Task: estimate the r2SCAN with HSE06 band edges result for Si on S's site in Ca2SiS4 [Pnma] (site 8d at 0.17 0.54 0.27, in the growth that favours it most) (remark: further charges may be stable).
Answer: formation energy at the VBM for charge state +4 -1.32 eV, formation energy at the VBM for charge state +3 -0.22 eV, formation energy at the VBM for charge state +2 0.43 eV, formation energy at the VBM for charge state +1 1.79 eV, formation energy at the VBM for charge state 0 3.62 eV and formation energy at the VBM for charge state -1 6.56 eV

Q: What does HSE06+BSE give for TiZnCl₆ [Fm-3m]?
A: The E_B of the lowest-lying direct exciton is 1.119 eV.

Task: estimate the r2SCAN meta-GGA result for Cu₉Mg₂Gd [P6₃/mmc] (remark: metallic, and in good metals electrons carry most of the heat).
Answer: Pugh's ductility index (B/G) 2.41, speed of longitudinal sound waves 4.81 km/s, S-wave velocity V_S 2.48 km/s, mean sound speed 2.78 km/s, Debye characteristic temperature 341 K and amorphous limit of the lattice thermal conductivity 0.92 W m-1 K-1

Task: estimate the r2SCAN meta-GGA result for Au₃RhZr₂ [P4mm].
Answer: ΔH_f -0.71 eV atom⁻¹

Task: estimate the HSE06 hybrid DFT result for Cr₂NaCs₃Br₉ [P-3m1].
Answer: theoretical VBM–CBM gap 0.40 eV

Q: What does r2SCAN meta-GGA give for Y₅As₂O₁₀Br [C2/m]?
A: The average Bader volume of Y is 12.8 Å3, the average Bader volume of As is 13.8 Å3, the average Bader volume of O is 14.1 Å3 and the average Bader volume of Br is 30.1 Å3.

Q: What does r2SCAN+rVV10 give for CuRhF5 [C2/c]?
A: The C11 is 102 GPa, the C12 is 17.1 GPa, the C13 is 59.3 GPa, the C22 is 29.3 GPa, the C23 is 17.4 GPa and the C33 is 116 GPa.

Q: What does r2SCAN meta-GGA give for WCa₂SrN₄ [Pbca] (remark: without LO-TO splitting)?
A: The maximum zone-center phonon frequency (no LO-TO splitting) is 927 cm-1.

Q: What does r2SCAN+rVV10 give for Ba₄KO₅ [I4/m]?
A: The mean atomic volume is 20.4 Å³ per atom.

Experimentally, bulk Sn (α, Fd-3m) has a band gap of 0.0 eV (300 K).
Q: What does HSE06 hybrid DFT give for a bct tin(001) slab [I4/mmm] (film 21.9 angstroms in thickness)?
A: The theoretical VBM–CBM gap is 0.00 eV.

Task: estimate the MS-PBEl result for Ru₂YP₂ [I4/mmm].
Answer: ΔH_f -1.03 eV atom⁻¹

Task: estimate the r2SCAN+U+rVV10 result for RbCuCl₃ (rubidium copper trichloride) [C2/c].
Answer: EFG tensor eigenvalue V_zz for Rb 2.78 ×10²¹ V/m², (V_xx − V_yy)/V_zz at the Rb site 0.57, Rb quadrupolar coupling magnitude 8.97 MHz and highest Rb NQR frequency 4.72 MHz

Task: estimate the r2SCAN+U result for Sc₂Co₂Ca₅O₁₂ [C2].
Answer: ⟨q_Bader⟩(Ca) 1.59 e, ⟨q_Bader⟩(Co) 1.59 e, ⟨q_Bader⟩(Sc) 2.01 e and ⟨q_Bader⟩(O) -1.26 e

Task: estimate the r2SCAN+rVV10 result for C13H14BrN3O2 [P-1].
Answer: Pugh's ductility index (B/G) 2.55, speed of longitudinal sound waves 3.64 km/s, S-wave velocity V_S 1.85 km/s, mean sound speed 2.07 km/s, Debye characteristic temperature 288 K and amorphous limit of the lattice thermal conductivity 0.89 W m-1 K-1

Q: What does r2SCAN meta-GGA give for PtNi [Pmmn]?
A: The normalized volume derivative of the magnetic moment, (V/M)(dM/dV) is 0.63 and the K is 229 GPa.

Q: What does r2SCAN+rVV10 give for La₂SbO [P4/nmm]?
A: The O quadrupolar coupling magnitude is 0.452 MHz and the highest O NQR frequency is 0.136 MHz.